Simulation summary

We ran r2SCAN meta-GGA on In5P2N2Sb (Cm) and found that its DOS near E$_{F}$ (about ±0.4 eV) is 0.099 states/eV per atom.

We ran DFT (PBEsol) on SrPd$_{2}$SnP (#42) and found that its DOS near E$_{F}$ (about ±0.4 eV) is 0.454 states/eV per atom.

When a Zr dopant on an Y site ($\mathrm{Zr_{Y}}$) (17-fold site) in Y$_{3}$Ag$_{3}$Ga$_{8}$ (#12) (1 out of 6) is calculated with DFT-LDA, the DOS near E$_{F}$ (about ±0.4 eV) is 0.338 states/eV per atom.

We ran LAK on Fe$_{6}$RuIr (#164) (2:2 superlattice) and found that its DOS near E$_{F}$ (about ±0.4 eV) is 1.171 states/eV per atom.